First-principles data

Crystal, Space group, Functional, Result
AuCeKS3, Cmcm, r2SCAN+rVV10, electron effective mass 41.00 mₑ
TiLiRbO3, Cmcm, r2SCAN meta-GGA, minimum Ti–O interatomic distance 1.75 Å; minimum Li–O interatomic distance 2.10 Å; minimum Rb–O interatomic distance 2.78 Å